Simulation summary

When triclinic C₂₂H₃₀CuN₄O₁₄S₂ (P1̄) is calculated with r2SCAN+rVV10 shifted to the HSE06 gap, the threshold energy for direct absorption of 1 per micrometer is 5.25 eV, the computed absorption threshold measured from the band-gap energy is 1.15 eV, the threshold energy for direct absorption of 10 per micrometer is 6.23 eV, the direct optical absorption coefficient α at λ = 589 nm is 0.00 per μm and the photovoltaic efficiency limit of a 0.5 μm film from direct optical transitions is 0.0 %.
When tetragonal SrRaCl₄ (P4/mmm) is calculated with r2SCAN+rVV10, the electron effective mass for density of states calculations is 0.48 m0, the effective density of states in the conduction band at room temperature is 8.2e+18 cm⁻³, the energy separation between the two lowest conduction bands is 0.75 eV, the effective hole mass is 1.8 m0, the density of states effective mass of holes is 4.5 m0 and the N_V (300 K) is 2.4e+20 cm⁻³.
When LiZrSe2 (P-3m1) is calculated with r2SCAN, the ρ is 5.26 g cm⁻³, the energy relative to competing phases is 17 meV atom⁻¹, the cohesive energy is 4.63 eV atom⁻¹ and the Fermi-level density of states is 0.40 per eV per atom.
When tetragonal ZnPt₃Y₂Si₄ (P4̄m2) is calculated with r2SCAN, the R at λ = 450 nm is 42 %, the R at λ = 550 nm is 40 %, the R at λ = 633 nm is 44 % and the R at λ = 650 nm is 45 %.
When Pd on the Ru site (Pd_Ru) (next to 8 Ru and 4 Ti) in tetragonal Ru₆TaTi (P4/mmm) (1 in 24) is calculated with PBEsol, the ΔE_sub is -0.19 eV.
When trigonal Ag₂CaSe₂ (P3̄m1) is calculated with vdW-DF2, the electron band mass is 0.08 m0.
We ran DD-r2SCANH with spin-orbit coupling on TiGeO4 (Cmmm) and found that its computed bandgap energy is 3.39 eV.
We ran r2SCAN on orthorhombic Sc₃Sb (Pmmn) and found that its mean Bader basin volume V_Bader of Sc is 17.2 Å^3 and its mean Bader basin volume V_Bader of Sb is 38.2 Å^3.
We ran r2SCAN on 8-MnP4 (C2/c) and found that its electron effective mass for density of states calculations is 1.5 m0, its effective density of states in the conduction band at room temperature is 4.8e+19 cm⁻³, its energy separation between the two lowest conduction bands is 0.03 eV, its effective hole mass is 2.2 m0, its density of states effective mass of holes is 3.0 m0 and its N_V (300 K) is 1.3e+20 cm⁻³.
We ran r2SCAN on monoclinic CeAsO₄Br (C2/m) and found that its average volume per atom is 16.9 Å^3/atom.
We ran r2SCAN on monoclinic Pb₂Cd₂K₃Cs (Pm) and found that its E above hull is 12 meV atom⁻¹, its cohesive energy is 1.64 eV atom⁻¹, its ρ is 4.47 g cm⁻³ and its spin-orbit-corrected formation energy per atom is -0.282 eV atom⁻¹.
We ran r2SCAN on tetragonal calcium hafnate (CaHfO₃) (P4mm) and found that its highest longitudinal piezoelectric constant e is 4.93 C/m², its magnitude of d_h is 10.3 pC/N, its longitudinal g_max is 158 mV m/N, its largest squared electromechanical coupling coefficient for thickness vibration is 36.0 % and its max. thickness-shear k² is 95.2 %.
When H₃₅C₂₇B₂₀N₁₈ glass (ρ = 2.820 g/cm³) is calculated with r2SCAN+rVV10 (remark: a learned potential made the glass; the glass is under strong stress), the harmonic specific heat at 100 K is 0.0985 J/g·K, the harmonic specific heat at 150 K is 0.244 J/g·K, the harmonic specific heat at 200 K is 0.422 J/g·K, the harmonic specific heat at 250 K is 0.617 J/g·K, the harmonic specific heat at room temperature is 0.816 J/g·K and the harmonic specific heat at 400 K is 1.19 J/g·K.
We ran r2SCAN on Cu and Fe on each other's sites in tetragonal FeCuCa₂O₃S (P4/nmm) (charge: 0) and found that its total energy change on exchanging the positions of two nearby atoms is 2.08 eV.
We ran HSE06 on cubic magnesium hexafluorostannate (MgSnF₆) (Fm3̄m) and found that its ρ is 3.466 g cm⁻³, its mean NN distance is 1.969 Å, its lattice constant a is 7.898 Å and its average of the 6 shortest interatomic distances from the Sn site is 1.967 Å.
When Ti7InN2 (Fm-3m) is calculated with HSE12s, the density of electronic states g(E) within roughly 0.2 eV on either side of the Fermi level is 0.917 states/eV per atom.
When Y2Rh3IrSi4 (P-4m2) is calculated with r2SCAN, the real part of the dielectric function at 633 nm is 0.03 and the imaginary permittivity ε″ at 633 nm is 13.
When electrons in RbAg3S2 (C2/m) is calculated with r2SCAN + spin-orbit coupling (remark: The undoped crystal's own electrons and holes change the coefficient by 10 μV/K or more up to 10¹⁸ per cm³ at 600 K and up to 10¹⁹ at 900 K, and the second set's often at heavier doping and lower temperature too. Those values hang on the gap, and on giving electrons and holes the same relaxation time. r2SCAN usually makes a gap too narrow. HSE06 gives these bands a gap of 1.15 eV), the thermoelectric power at 600 K and a carrier density of 1e+18 cm⁻³ is -400 uV/K, the thermoelectric power at 600 K and a carrier density of 1e+19 cm⁻³ is -223 uV/K and the thermoelectric power at 600 K and a carrier density of 1e+20 cm⁻³ is -84 uV/K.
When hexagonal AlAuZr₄N₂ (P6̄m2) is calculated with r2SCAN, the worst-axis ρ_0λ is 43.4 ×10⁻¹⁶ Ω m².
We ran r2SCAN+U on orthorhombic CuYO₂ (Pnnm) and found that its compression modulus is 115 GPa.
We ran r2SCAN on K2ThSi3O9 (P63/m) and found that its mean Bader basin volume V_Bader of K is 21.5 Å^3, its mean Bader basin volume V_Bader of Th is 18.4 Å^3, its mean Bader basin volume V_Bader of Si is 2.8 Å^3 and its mean Bader basin volume V_Bader of O is 18.3 Å^3.
When tetragonal AlZn₃La₁₂ (P4/mmm) is calculated with r2SCAN, the density of electronic states g(E) within roughly 0.4 eV on either side of the Fermi level is 1.198 states/eV per atom.
When monoclinic tin (Sn) (C2/m) is calculated with r2SCAN, the density of electronic states g(E) within roughly 0.2 eV on either side of the Fermi level is 0.042 states/eV per atom.
We ran PBEsol on orthorhombic SnAlSc (Cmcm) and found that its compression modulus is 76 GPa.